Computed values

When Al1 Co5 Sc6 in Immm, No. 71 is calculated with DFT-r2SCAN, the density of electronic states at εF is 0.56 per eV per atom.